DFT results

compound; space group; system; lab value; functional; remark; surface ionization energy [eV]
BiIn2S4; P4/nnc; (100)-oriented surface, terminated by 2 S over BiIn2, from the bulk band edges; -; HSE06; -; 6.74
KLi2AsBr6; R-3; (11-20) surface, 10.0 Å film; -; r²SCAN; -; 6.87
ordered Mg0.5Cd0.5Te0.75Se0.25; C2; (11-1)-oriented surface, terminated by MgCdTeSe over CdTe, from the bulk band edges; -; r2SCAN+rVV10; -; 5.94
Al7S10; R32; (11-20)-oriented surface, terminated by 2 S over 2 Al, from the bulk band edges; -; HSE06; -; 7.37
Ca3FN3Si; C2/c; (001)-oriented surface, terminated by CaF over N, from the bulk band edges; -; r²SCAN; The ionisation energy lies outside the usual range, so it may be wrong; 1.52
bixbyite In2O3; Ia-3; (111) surface; In2O3 (Ia-3): surface ionisation energy = 8.15 eV; r2SCAN+rVV10; -; 6.46
Ca4V2O9; P-1; (110) surface; -; r2SCAN+U; -; 6.86
BaF7FeMn; P2_1/c; (010)-oriented surface, terminated by F over F and Mn, from the bulk band edges; -; r2SCAN+U; -; 6.93